Computed values

Crystal	Symmetry	Theory	Unit-cell volume [Å³]	Number of formula units Z
tantalum niobium vanadium nitride (Ta3NbV2N6)	P3, no. 143	PBE	131.0	1